DFT results

## Al₂Ga₂GeSb₂Te in C2, monoclinic
HSE results
mean bond length at the Ga site for 4-fold coordination: 2.638 Å
mean bond length at the Al site for 4-fold coordination: 2.632 Å

## In₂AlGaS₂Te₂ in Pm, monoclinic
GGA-PBEsol results
mean bond length at the Ga site for 4-fold coordination: 2.450 Å
mean bond length at the Al site for 4-fold coordination: 2.671 Å